Computed values

According to PBEsol, monoclinic MoAs2 in C2/m, #12 has a minimum eigenvalue of the electron-phonon resistivity tensor ρe-ph at 300 K of 28.78 uOhm cm, a ratio of the largest to the smallest principal resistivity of 4.04, a resistivity due to phonon scattering at 77 K, calculated with Ziman's formula of 6.63 uOhm cm, a phonon-limited temperature coefficient of resistivity α (300 K) of 0.37 % per K, an electron momentum relaxation time at 300 K (Drude model) of 11.1 fs and a DFT-PBEsol intraband plasma frequency of 2.93 eV.
According to PBEsol, Pd4AgInSi in P4/mmm has a minimum eigenvalue of the electron-phonon resistivity tensor ρe-ph at 300 K of 6.38 uOhm cm, a ratio of the largest to the smallest principal resistivity of 1.82, a resistivity due to phonon scattering at 77 K, calculated with Ziman's formula of 1.57 uOhm cm, a phonon-limited temperature coefficient of resistivity α (300 K) of 0.36 % per K, an electron momentum relaxation time at 300 K (Drude model) of 29.1 fs and a DFT-PBEsol intraband plasma frequency of 4.29 eV.